Simulation summary

Calculations on the junction between AlAs0.5Sb0.5 and InAs on AlAs0.5Sb0.5(001) with HSE06 + spin-orbit coupling yield a conduction band offset E_c(InAs) − E_c(AlAs0.5Sb0.5) of -1.070 eV, a valence band offset E_v(AlAs0.5Sb0.5) − E_v(InAs) of -0.170 eV, a computed bandgap of AlAs0.5Sb0.5 of 1.565 eV and a computed bandgap of InAs of 0.325 eV.
With HSE06 + spin-orbit coupling, we obtain for holes in the valence band of rhombohedral YWN3 (No. 161) a thermopower at 600 K for a doping level of 1e+18 cm⁻³ of 783 μV K⁻¹, a thermopower at 600 K for a doping level of 1e+19 cm⁻³ of 585 μV K⁻¹, a thermopower at 600 K for a doping level of 1e+20 cm⁻³ of 388 μV K⁻¹ and a thermopower at 600 K for a doping level of 1e+21 cm⁻³ of 201 μV K⁻¹.